Task: estimate the r2SCAN+U result for NiAlIrO6 (space group P-31c).
Answer: energy above hull 114 meV/atom, states at Fermi level 0.31 per eV per atom, unenhanced Sommerfeld coefficient 6.57 mJ/(mol K²), density 6.97 g/cm³ and formation energy with spin-orbit coupling -1.510 eV/atom

Task: estimate the r2SCAN+rVV10 result for ZnIn2Se2S2 (space group C2, No. 5).
Answer: vibrational entropy (50 K) 36.4 J/(mol K), vibrational entropy (100 K) 93.8 J/(mol K), vibrational entropy (200 K) 184.8 J/(mol K), vibrational entropy (298 K) 247.8 J/(mol K), vibrational entropy (600 K) 365.4 J/(mol K) and vibrational entropy (1000 K) 453.6 J/(mol K)

Q: What does r2SCAN+rVV10 give for AsP (space group R-3m, No. 166)?
A: The isochoric heat capacity (50 K) is 11.6 J/(mol K), the isochoric heat capacity (100 K) is 25.8 J/(mol K), the isochoric heat capacity (200 K) is 40.2 J/(mol K), the isochoric heat capacity (298 K) is 45.0 J/(mol K), the isochoric heat capacity (600 K) is 48.6 J/(mol K) and the isochoric heat capacity (1000 K) is 49.4 J/(mol K).

Q: What does PBEsol+DMFT give for Y3Fe2Au (space group P4/mmm) (on the lattice of Y3Ru2Au)?
A: The electronic heat capacity coefficient γ is 59.706 mJ/(mol K²).

Task: estimate the DFT-r2SCAN result for RuPd2Pt2 (space group R-3m, No. 166).
Answer: energy above hull 52 meV/atom, cohesive energy 5.15 eV/atom, states at Fermi level 1.45 per eV per atom, unenhanced Sommerfeld coefficient 17.10 mJ/(mol K²), density 15.82 g/cm³ and formation energy with spin-orbit coupling 0.013 eV/atom

Task: estimate the DFT-r2SCAN result for Ba2CaCu2ZnO6 (space group P4/mmm, No. 123).
Answer: vibrational entropy (50 K) 28 J/(mol K), vibrational entropy (100 K) 95 J/(mol K), vibrational entropy (200 K) 221 J/(mol K), vibrational entropy (298 K) 316 J/(mol K), vibrational entropy (600 K) 506 J/(mol K) and vibrational entropy (1000 K) 655 J/(mol K)

Q: What does DFT-r2SCAN give for Ca3AuZn (space group C2/m)?
A: The energy above hull is 68 meV/atom, the cohesive energy is 2.66 eV/atom, the states at Fermi level is 0.68 per eV per atom, the unenhanced Sommerfeld coefficient is 8.05 mJ/(mol K²), the density is 4.33 g/cm³ and the formation energy with spin-orbit coupling is -0.434 eV/atom.

Q: What does DFT-r2SCAN give for Co3Al3Si (space group R-3m, No. 166)?
A: The energy above hull is 93 meV/atom, the cohesive energy is 4.64 eV/atom, the states at Fermi level is 0.36 per eV per atom, the unenhanced Sommerfeld coefficient is 5.95 mJ/(mol K²) and the density is 5.47 g/cm³.

Measurements on NaCl (Fm-3m) find a heat capacity of 50 J/(mol K) (polycrystal, press-forged).
Q: What does DFT-r2SCAN give for rock-salt NaCl (space group Fm-3m)?
A: The isochoric heat capacity (50 K) is 15.0 J/(mol K), the isochoric heat capacity (100 K) is 34.2 J/(mol K), the isochoric heat capacity (200 K) is 45.2 J/(mol K), the isochoric heat capacity (298 K) is 47.6 J/(mol K), the isochoric heat capacity (600 K) is 49.4 J/(mol K) and the isochoric heat capacity (1000 K) is 49.6 J/(mol K).

Q: What does PBEsol+DMFT give for Ti3Cu4 (space group I4/mmm, No. 139) (-2.4% uniaxial strain along [001])?
A: The electronic heat capacity coefficient γ is 14.994 mJ/(mol K²).

Q: What does DFT-r2SCAN give for VRuAg2 (space group P4/nmm, No. 129)?
A: The energy above hull is 97 meV/atom, the cohesive energy is 4.24 eV/atom, the states at Fermi level is 0.50 per eV per atom, the unenhanced Sommerfeld coefficient is 4.72 mJ/(mol K²) and the density is 9.89 g/cm³.

Task: estimate the PBEsol+DMFT result for the (100) facet of BaFeSi3 (space group I4mm, No. 107) (10.6 Å film).
Answer: electronic heat capacity coefficient γ 25.850 mJ/(mol K²)